Simulation summary

Cs4Np3S8Sc [R-3m]; r²SCAN+rVV10; effective density of valence states at 300 K 5e+19 per cm³; distance to the next valence band of its spin 0.00 eV; distance to the valence top of the other spin 2.17 eV
AmK3O6Sr2 [C2/m]; DFT (r2SCAN); effective density of valence states at 300 K 1.1e+21 per cm³; distance to the next valence band of its spin 0.00 eV; distance to the valence top of the other spin 1.03 eV
Cl6KLiV [C2]; r²SCAN+U+rVV10; effective density of valence states at 300 K 3.3e+20 per cm³; distance to the next valence band of its spin 0.46 eV; distance to the valence top of the other spin 0.54 eV
Np2Te6Tl3U [C2/m]; r²SCAN+rVV10; effective density of valence states at 300 K 1.5e+19 per cm³; distance to the next valence band of its spin 0.08 eV; distance to the valence top of the other spin 0.61 eV